Calculated properties

ScMg2BiO6 (space group No. 146)
functional: r²SCAN
theoretical density: 5.70 g/cc
signed distance to the hull of all other phases (positive above): 26 meV atom⁻¹
cohesive energy per atom: 5.14 eV atom⁻¹

ZrMgYN3 (space group No. 12)
functional: r²SCAN
theoretical density: 5.40 g/cc
signed distance to the hull of all other phases (positive above): 52 meV atom⁻¹
cohesive energy per atom: 5.99 eV atom⁻¹

amorphous Ge42Sb27Te31
functional: r2SCAN+rVV10
remark: a learned potential made the glass
mass per unit volume: 5.67 g/cc

olivine-type MgLiPO4
functional: r²SCAN
theoretical density: 3.02 g/cc
signed distance to the hull of all other phases (positive above): -20 meV atom⁻¹
cohesive energy per atom: 5.34 eV atom⁻¹

Al4Si (space group No. 87)
functional: r²SCAN
theoretical density: 2.94 g/cc
signed distance to the hull of all other phases (positive above): 119 meV atom⁻¹
cohesive energy per atom: 3.70 eV atom⁻¹
density of states at the Fermi level: 0.40 per eV per atom

V5Ni4P4 (space group I4/m)
functional: r²SCAN
theoretical density: 6.74 g/cc
signed distance to the hull of all other phases (positive above): -19 meV atom⁻¹
cohesive energy per atom: 5.08 eV atom⁻¹
density of states at the Fermi level: 0.58 per eV per atom

Zr3Rh4Si4 (space group Immm)
functional: r²SCAN
theoretical density: 7.71 g/cc
signed distance to the hull of all other phases (positive above): 14 meV atom⁻¹
cohesive energy per atom: 6.32 eV atom⁻¹
density of states at the Fermi level: 0.51 per eV per atom

non-crystalline S11Sb23Si6Te60
functional: r2SCAN+rVV10
remark: a learned potential made the glass
density (d): 5.331 g/cc
Young's modulus (Y): 19.954 GPa
average coordination number: 2.558
avg. bond length: 2.747 angstrom
per-atom formation energy: -0.056 eV atom⁻¹